trigonal CaZr2N3 in P-3m1 / DFT-r2SCAN / least plasma energy over polarisations: 2.79 eV / ratio of the second-greatest to the greatest of the three principal plasma energies: 1 / share of sunlight that a flat surface absorbs: 54 % / transmittance of daylight through a film 200 nm thick: 11 % / plasmonic quality −ε1/ε2 at 555 nm: 0.00 / reflectance at 555 nm: 11 %